First-principles data

Zr6PtGa [Pm-3] by r2SCAN => hydrostatic bulk modulus 117 GPa
Sr<sub>5</sub>Bi<sub>2</sub>Te<sub>2</sub>S<sub>6</sub> [P-3m1] by r2SCAN+rVV10 => hydrostatic bulk modulus 39.5 GPa
BaLaSb [I4/mmm] by r2SCAN+rVV10 => hydrostatic bulk modulus 34.8 GPa
Sr<sub>2</sub>TiO(PO<sub>4</sub>)<sub>2</sub> [Cc] by r2SCAN => hydrostatic bulk modulus 104 GPa
ZrTeSe<sub>4</sub> [P2/m] by r2SCAN+rVV10 => hydrostatic bulk modulus 26.2 GPa
PbSe (lead monoselenide) [P6<sub>3</sub>mc] by r2SCAN+rVV10 => hydrostatic bulk modulus 34.9 GPa; vs experimental value: PbSe (Fm-3m): bulk modulus 50 GPa
Bi<sub>4</sub>V<sub>2</sub>O<sub>11</sub> [P-1] by r2SCAN => hydrostatic bulk modulus 53.4 GPa
SrCaTi<sub>2</sub>O<sub>6</sub> [Pmc2<sub>1</sub>] by r2SCAN => hydrostatic bulk modulus 157 GPa
SrGe(BO<sub>3</sub>)<sub>2</sub> [R-3] by r2SCAN => hydrostatic bulk modulus 122 GPa
Ca<sub>4</sub>MgSi<sub>2</sub>N<sub>6</sub> [Fddd] by r2SCAN => hydrostatic bulk modulus 106 GPa
CsSnSb [P6<sub>3</sub>mc] by r2SCAN+rVV10 => hydrostatic bulk modulus 24.6 GPa
WPt<sub>12</sub>Ga<sub>3</sub> [P4/mmm] by r2SCAN => hydrostatic bulk modulus 242 GPa
Bi<sub>3</sub>InTe<sub>6</sub> [Cmc2<sub>1</sub>] by r2SCAN+rVV10 => hydrostatic bulk modulus 25.4 GPa
C<sub>6</sub>H<sub>16</sub>I<sub>4</sub>N<sub>2</sub>Pb [P2<sub>1</sub>/c] by r2SCAN+rVV10 => hydrostatic bulk modulus 12.6 GPa
ZrCo<sub>4</sub>Ga [F-43m] by r2SCAN => hydrostatic bulk modulus 134 GPa
KAs4O6Cl [P6/mmm] by r2SCAN+rVV10 => hydrostatic bulk modulus 36.5 GPa
RuBi<sub>4</sub>I<sub>2</sub> [I4/m] by r2SCAN+rVV10 => hydrostatic bulk modulus 17.4 GPa
Ba<sub>2</sub>Sr<sub>6</sub>IrPd [Fm-3m] by r2SCAN => hydrostatic bulk modulus 20.1 GPa
HgS [Fddd] by r2SCAN+rVV10 => hydrostatic bulk modulus 15.1 GPa; vs experimental value: HgS (α (cinnabar), P3121): bulk modulus 19.4 GPa (298 K)
BaAgAuSiTe<sub>4</sub> [C2] by r2SCAN+rVV10 => hydrostatic bulk modulus 25.9 GPa
Y<sub>7</sub>IrS<sub>5</sub> [Cmc2<sub>1</sub>] by r2SCAN => hydrostatic bulk modulus 85.2 GPa
Fe<sub>6</sub>NiGaN<sub>2</sub> [Fm-3m] by r2SCAN => hydrostatic bulk modulus 183 GPa
AsSeI [P2<sub>1</sub>/c] by r2SCAN+rVV10 => hydrostatic bulk modulus 13.6 GPa
Sr<sub>3</sub>AsN [Imma] by r2SCAN+rVV10 => hydrostatic bulk modulus 53.0 GPa
Na<sub>2</sub>TbWO<sub>4</sub>(PO<sub>4</sub>) [Ibca] by r2SCAN => hydrostatic bulk modulus 64.2 GPa